DFT results

Within PBE, TiV (Pm-3m, #221) is found to have a volume of the unit cell of 31.62 Å³ and a number of atoms in the cell of 2.

Cs2Hg3Ge2S8 (P-1, #2) was studied in HSE06, where its unit-cell volume (Z = 1) equals 459.0 Å³ and its volume per atom equals 30.60 Å³.

Within PBE, 4H-zinc(II) sulfide is found to have a unit cell volume (Z = 4) of 161.1 Å³ and a volume per atom of 20.13 Å³.

Al4As3Sb (P3m1, #156) was studied in PET-OMat-S (machine-learned potential), where its volume of the conventional unit cell equals 201.1 Å³, its number of formula units Z equals 1 and its volume per atom equals 25.13 Å³.

Within PBE, Ti2CGe MAX phase (P63/mmc) is found to have a cell volume V of 107.6 Å³, a number of formula units Z of 2 and a volume per atom of 13.45 Å³.

Within EAM (force field), FePd6Cu2 (Fmmm, #69) is found to have a unit cell volume of 499.3 Å³, a number of atoms in the cell of 36 and a volume per atom of 13.87 Å³.

RbNa5B6O12 (C2, #5) was studied in r2SCAN, where its cell volume (Z = 2) equals 568.3 Å³.

Mg16AuZn12 (Cm) was studied in r2SCAN, where its unit cell volume equals 1042 Å³, its number of formula units Z equals 2 and its volume per atom equals 17.96 Å³.

BaPbF4 (P4/nmm) was studied in rev-vdW-DF2, where its conventional cell volume equals 212.3 Å³ and its number of formula units Z equals 2.

ScRhTe (F-43m, #216) was studied in PET-MAD-S 1.6+D3(BJ) (machine-learned potential), where its volume of the conventional unit cell equals 244.6 Å³ and its number of formula units Z equals 4.

Within PBEsol, cobalt monosilicide (P2_1/c, #14) is found to have a cell volume V of 84.52 Å³, a number of atoms in the cell of 8 and a volume per atom of 10.57 Å³.

Within PBEsol, strontium titanium oxide (P2_1/m, #11) is found to have a volume of the conventional unit cell (10 atoms) of 161.9 Å³.

ordered Hf0.25Ti0.75Si (Pmmm, #47) was studied in PBEsol, where its cell volume (8 atoms) equals 118.7 Å³.

Within PBEsol, CaTiH6 (R-3m) (remark: doubtful: it relaxed to a cell whose proportions differ from the given one's by over 8%) is found to have a conventional cell volume (hexagonal axes) of 205.5 Å³ and a number of formula units Z of 3.

Within PET-OMAD-S (machine-learned potential), HgZnGaSb2 (P2/m, #10) is found to have a volume of the unit cell (5 atoms) of 124.3 Å³ and a volume per atom of 24.85 Å³.

Within PET-OMat-S (machine-learned potential), MnFe2Ni (P4/mmm, #123) is found to have a cell volume (Z = 1) of 44.30 Å³.